With r²SCAN with HSE06 band edges, we obtain for the V_Sc defect in Y3ScO6 [Ia-3, cubic] a zero-phonon transition energy for electron capture by the q = -2 defect of 3.63 eV, a relaxation energy for electron capture in charge state -2 of 1.19 eV, a mean phonon energy of the q → q − 1 electron-capture transition with q = -2 of 52 meV, a lower limit of the Huang-Rhys parameter for electron capture at q = -2 of 22.8, a classical nonradiative multiphonon (NMP) barrier for electron capture in charge state -2 of 1.25 eV and a luminescence band maximum for radiative capture of an electron by the defect with charge -2 of 2.44 eV.
Calculations on the Te_Al defect in CaAl2Te4 [P4/nbm, tetragonal] (2d site at (0.75, 0.25, 0.5)) with r²SCAN+rVV10 with HSE06 band edges yield a 300 K emission peak width (FWHM) for capture of a VBM hole by the 0 charge state of 0.35 eV.
Calculations on CaInSn4 [Immm, orthorhombic] with DFT (PBEsol) yield an E_form of -0.3 eV per atom.
With r2SCAN meta-GGA, we obtain for Ba3LaInO6 [R-3c, rhombohedral] (T = 300 K) a lattice thermal conductivity κL of 3.4 W m⁻¹ K⁻¹, a κL (isotopically pure) of 3.4 W m⁻¹ K⁻¹, a lattice thermal conductivity κL for 100 nm grains of 2.6 W m⁻¹ K⁻¹, a thermal diffusivity of the lattice of 1.7 mm²/s, a CV/V of 2.07 MJ/(m³ K) and an anharmonic phonon line width in % of frequency (heat-capacity-weighted average) of 3.1.
Calculations on BaPt2Zn9 [I4_1/amd, tetragonal] with r2SCAN meta-GGA yield an electric field gradient Vzz at Ba of 0.96 ×10²¹ V/m², a quadrupole asymmetry parameter for barium of 0.00, a Ba quadrupolar coupling constant CQ (absolute value) of 5.49 MHz and a highest-frequency Ba NQR line of 2.74 MHz.
Calculations on NbAu4Zn [P4/mmm] with r2SCAN meta-GGA yield an imaginary dielectric function ε2 (interband only) at 3 eV of 14 and an imaginary dielectric function ε2 (interband only) at 5 eV of 7.6.
With r2SCAN meta-GGA, we obtain for Au substituting for Ru (next to 6 Ru and 8 Zr) in Zr2Ru3In [P4/mmm] (1 in 12) a unit cell dimension a of 3.281 Å, a lattice constant c of 9.618 Å, an avg. dopant–NN distance (14 neighbors) of 3.046 Å and a ΔV/V (per-atom volumes) of 1.352 %.
With HSE06 hybrid DFT, we obtain for Zn2SeS [P3m1] a high-frequency dielectric constant ε∞ of 5.53, a refractive index n of 2.35, a birefringence of 0.021, a reflectance R (hν < Eg) of 0.163 and an optical polarizability of 12.1 Å³ per formula unit.
With r2SCAN meta-GGA, we obtain for CrPa2O7 [R-3m] an E_form of -3.1 eV per atom.
Calculations on C12H12Cl4CuN2 [P-1, triclinic] with r²SCAN+rVV10 shifted to the HSE06 gap yield a calculated absorption onset energy minus bandgap of 0.03 eV, a direct absorption edge (α = 10 μm⁻¹) of 3.37 eV, a direct optical absorption coefficient α at λ = 589 nm of 0.00 per μm and an ideal solar cell efficiency for a 0.5 μm thick absorber with direct absorption only of 6.5 %.
Calculations on the (11-23) facet of Y2Mn3Si [R-3m, rhombohedral] with r2SCAN meta-GGA yield a surface energy γ of 1.4 J/m².
With r2SCAN meta-GGA, we obtain for Zr3N [R-3c] a mean net atomic charge of Zr from Bader analysis of 0.66 e and a mean net atomic charge of N from Bader analysis of -1.99 e.
Calculations on Pb3SeTe2 [C2/c] with DFT (PBEsol) yield an average volume per atom of 32 Å³/atom.
Calculations on Sr3Sc2O5S [P4/mmm, tetragonal] ((001) plane strained biaxially by +1.5%) with r2SCAN meta-GGA yield a unit cell dimension a of 4.130 Å, a lattice constant c of 10.66 Å, a ρ of 4.247 g cm⁻³, a mean nearest-neighbour (NN) spacing of 2.324 Å, a shortest S nearest-neighbour distance of 3.360 Å and a longest S–X distance (X = first-shell neighbor) of 4.130 Å.
With r2SCAN meta-GGA, we obtain for SrAuZn3 [I4mm, tetragonal] an imaginary dielectric function ε2 (interband only) at 3 eV of 5.2 and an imaginary dielectric function ε2 (interband only) at 5 eV of 4.5.
Calculations on Y2ZrAl [Imm2, orthorhombic] with r2SCAN meta-GGA yield a maximum ρλ over the transport axes of 28.6 ×10⁻¹⁶ Ω m².